Calculated properties

InSb4Se7 in P-3m1, on the lattice of InSb4Te7 by optPBE-vdW → density of states within about 0.4 eV of the Fermi energy 0.281 states/eV per atom